KLiSn2Cl6 (P1)
functional: r2SCAN+rVV10
hole effective mass along a direction 17° from [101]: 1.4 m0
hole effective mass along a direction 18° from [1−10]: 1.6 m0
hole effective mass along a direction 7° from [11−1]: 2.4 m0